First-principles data

compound	space group	system	method	result
orthorhombic YAu2Zn5	Immm, no. 71	+0.75% biaxial strain parallel to (001)	DFT-r2SCAN	longest distance from Au to its first shell of neighbours 2.694 Å; strain normal to the (001) plane -0.774 %
C16H28Cl2F6P2Pd	P-1	-	r2SCAN+rVV10	field gradient Vzz (P) -7.20 ×10²¹ V/m²; field gradient's asymmetry (P) 0.92; field gradient Vzz (Cl) 20.9 ×10²¹ V/m²; field gradient's asymmetry (Cl) 0.15; quadrupole coupling size (Cl) 41.2 MHz; highest NQR line (Cl) 20.7 MHz